| Formula | Symmetry | Method | Result |
|---|---|---|---|
| Mn2O(PO4) | C2/c, #15 | HSE06 | theoretical minimum direct energy gap 2.33 eV; mass density 3.99 g/cm3 |
| Na2Cu2TeO6 | C2/m, #12 | r2SCAN | magnetic moment per atom 0.00 μB/atom |